Computed values

compound	symmetry	functional	result
LaMgAuIn	F-43m	DFT (r2SCAN)	plasma frequency 5.23 eV; rms Fermi velocity 8.44 ×10⁵ m/s; resistivity times mean free path 15.3 ×10⁻¹⁶ Ω m²
La3Ir2Ge4	C2/m	DFT (r2SCAN)	plasma frequency 2.77 eV; rms Fermi velocity 3.48 ×10⁵ m/s; resistivity times mean free path 24.3 ×10⁻¹⁶ Ω m²; lowest plasma frequency 1.92 eV; highest plasma frequency 3.39 eV; resistivity times mean free path along best axis 17.0 ×10⁻¹⁶ Ω m²
RhLa₂CaSr	P4/mmm, #123	DFT (r2SCAN)	plasma frequency 2.53 eV; rms Fermi velocity 3.60 ×10⁵ m/s; resistivity times mean free path 29.9 ×10⁻¹⁶ Ω m²; lowest plasma frequency 2.19 eV; highest plasma frequency 2.68 eV; resistivity times mean free path along best axis 26.9 ×10⁻¹⁶ Ω m²
Zn₅Rb₂Sb₄	Cmcm, #63	r2SCAN+rVV10	plasma frequency 0.57 eV; rms Fermi velocity 3.76 ×10⁵ m/s; resistivity times mean free path 691 ×10⁻¹⁶ Ω m²; lowest plasma frequency 0.46 eV; highest plasma frequency 0.66 eV; resistivity times mean free path along best axis 465 ×10⁻¹⁶ Ω m²
CuRu2O6	C2	r2SCAN+U	plasma frequency 0.76 eV; rms Fermi velocity 1.28 ×10⁵ m/s; resistivity times mean free path 120 ×10⁻¹⁶ Ω m²; lowest plasma frequency 0.57 eV; highest plasma frequency 0.95 eV; resistivity times mean free path along best axis 77.9 ×10⁻¹⁶ Ω m²
Ga₃Ni₂La₂	C2/m, #12	DFT (r2SCAN)	plasma frequency 3.66 eV; rms Fermi velocity 3.86 ×10⁵ m/s; resistivity times mean free path 15.4 ×10⁻¹⁶ Ω m²; lowest plasma frequency 3.04 eV; highest plasma frequency 4.05 eV; resistivity times mean free path along best axis 13.2 ×10⁻¹⁶ Ω m²
RuMgY₂	P4/mmm, #123	DFT (r2SCAN)	plasma frequency 3.64 eV; rms Fermi velocity 4.61 ×10⁵ m/s; resistivity times mean free path 18.6 ×10⁻¹⁶ Ω m²; lowest plasma frequency 3.28 eV; highest plasma frequency 4.26 eV; resistivity times mean free path along best axis 13.8 ×10⁻¹⁶ Ω m²
CdNi₄P₃	Imm2, #44	DFT (r2SCAN)	plasma frequency 3.74 eV; rms Fermi velocity 4.03 ×10⁵ m/s; resistivity times mean free path 15.7 ×10⁻¹⁶ Ω m²; lowest plasma frequency 3.24 eV; highest plasma frequency 4.55 eV; resistivity times mean free path along best axis 11.6 ×10⁻¹⁶ Ω m²
Pt₃ScY₂Si₄	P-4m2, #115	DFT (r2SCAN)	plasma frequency 3.76 eV; rms Fermi velocity 5.41 ×10⁵ m/s; resistivity times mean free path 19.7 ×10⁻¹⁶ Ω m²; lowest plasma frequency 1.97 eV; highest plasma frequency 4.39 eV; resistivity times mean free path along best axis 14.8 ×10⁻¹⁶ Ω m²
Ga₆Zr₂Sc	P6/mmm, #191	DFT (r2SCAN)	plasma frequency 3.74 eV; rms Fermi velocity 5.31 ×10⁵ m/s; resistivity times mean free path 19.7 ×10⁻¹⁶ Ω m²; lowest plasma frequency 3.16 eV; highest plasma frequency 4.00 eV; resistivity times mean free path along best axis 17.0 ×10⁻¹⁶ Ω m²
Zn₃Mg₈Ba₃	Immm, #71	DFT (r2SCAN)	plasma frequency 3.11 eV; rms Fermi velocity 4.22 ×10⁵ m/s; resistivity times mean free path 23.5 ×10⁻¹⁶ Ω m²; lowest plasma frequency 2.97 eV; highest plasma frequency 3.30 eV; resistivity times mean free path along best axis 20.9 ×10⁻¹⁶ Ω m²
Bi₂Pd₇Te₂	C2/m, #12	DFT (r2SCAN)	plasma frequency 3.56 eV; rms Fermi velocity 5.97 ×10⁵ m/s; resistivity times mean free path 24.3 ×10⁻¹⁶ Ω m²; lowest plasma frequency 3.19 eV; highest plasma frequency 3.93 eV; resistivity times mean free path along best axis 21.2 ×10⁻¹⁶ Ω m²
In₄Zn₂Ba₃	C2/m, #12	DFT (r2SCAN)	plasma frequency 1.81 eV; rms Fermi velocity 4.52 ×10⁵ m/s; resistivity times mean free path 78.3 ×10⁻¹⁶ Ω m²; lowest plasma frequency 1.47 eV; highest plasma frequency 2.02 eV; resistivity times mean free path along best axis 66.2 ×10⁻¹⁶ Ω m²
ScHf3Mn8	Cm	DFT (r2SCAN)	plasma frequency 2.08 eV; rms Fermi velocity 2.07 ×10⁵ m/s; resistivity times mean free path 25.5 ×10⁻¹⁶ Ω m²; lowest plasma frequency 1.84 eV; highest plasma frequency 2.25 eV; resistivity times mean free path along best axis 22.8 ×10⁻¹⁶ Ω m²
SrMg2Rh	Cmcm	DFT (r2SCAN)	plasma frequency 3.97 eV; rms Fermi velocity 5.47 ×10⁵ m/s; resistivity times mean free path 18.9 ×10⁻¹⁶ Ω m²; lowest plasma frequency 3.27 eV; highest plasma frequency 4.72 eV; resistivity times mean free path along best axis 15.4 ×10⁻¹⁶ Ω m²
AlMg₂Si₂	P-1, #2	DFT (r2SCAN)	plasma frequency 4.81 eV; rms Fermi velocity 7.76 ×10⁵ m/s; resistivity times mean free path 17.9 ×10⁻¹⁶ Ω m²; lowest plasma frequency 3.71 eV; highest plasma frequency 5.97 eV; resistivity times mean free path along best axis 13.5 ×10⁻¹⁶ Ω m²
perovskite-type Rh₃HoB	-	DFT (r2SCAN)	plasma frequency 3.59 eV; rms Fermi velocity 3.39 ×10⁵ m/s; resistivity times mean free path 14.6 ×10⁻¹⁶ Ω m²; spin polarisation of current -28 %
RhLaSe	P3m1, #156	DFT (r2SCAN)	plasma frequency 1.58 eV; rms Fermi velocity 4.73 ×10⁵ m/s; resistivity times mean free path 97.9 ×10⁻¹⁶ Ω m²; lowest plasma frequency 1.11 eV; highest plasma frequency 1.76 eV; resistivity times mean free path along best axis 79.7 ×10⁻¹⁶ Ω m²
In₂Mg₃Ca	C2/m, #12	DFT (r2SCAN)	plasma frequency 3.77 eV; rms Fermi velocity 6.35 ×10⁵ m/s; resistivity times mean free path 23.4 ×10⁻¹⁶ Ω m²; lowest plasma frequency 3.49 eV; highest plasma frequency 4.00 eV; resistivity times mean free path along best axis 21.4 ×10⁻¹⁶ Ω m²
Be₃MnTi₄	P4/mmm, #123	DFT (r2SCAN)	plasma frequency 2.66 eV; rms Fermi velocity 3.05 ×10⁵ m/s; resistivity times mean free path 22.7 ×10⁻¹⁶ Ω m²; lowest plasma frequency 1.46 eV; highest plasma frequency 3.10 eV; resistivity times mean free path along best axis 17.0 ×10⁻¹⁶ Ω m²
GaV₅Si₂	I4/mcm, #140	DFT (r2SCAN)	plasma frequency 2.39 eV; rms Fermi velocity 2.69 ×10⁵ m/s; resistivity times mean free path 24.2 ×10⁻¹⁶ Ω m²; lowest plasma frequency 2.30 eV; highest plasma frequency 2.57 eV; resistivity times mean free path along best axis 21.4 ×10⁻¹⁶ Ω m²
La3GaSi2	Pnma	DFT (r2SCAN)	plasma frequency 1.23 eV; rms Fermi velocity 1.63 ×10⁵ m/s; resistivity times mean free path 58.0 ×10⁻¹⁶ Ω m²; lowest plasma frequency 0.87 eV; highest plasma frequency 1.57 eV; resistivity times mean free path along best axis 35.5 ×10⁻¹⁶ Ω m²
PuCe₃Rb₃S₈	R-3m, #166	r2SCAN+rVV10	plasma frequency 0.20 eV; rms Fermi velocity 0.18 ×10⁵ m/s; resistivity times mean free path 255 ×10⁻¹⁶ Ω m²; lowest plasma frequency 0.02 eV; highest plasma frequency 0.24 eV; resistivity times mean free path along best axis 171 ×10⁻¹⁶ Ω m²
Pd₉RhMg₂	P4/mmm, #123	DFT (r2SCAN)	plasma frequency 3.34 eV; rms Fermi velocity 2.46 ×10⁵ m/s; resistivity times mean free path 13.5 ×10⁻¹⁶ Ω m²; lowest plasma frequency 2.00 eV; highest plasma frequency 3.84 eV; resistivity times mean free path along best axis 10.7 ×10⁻¹⁶ Ω m²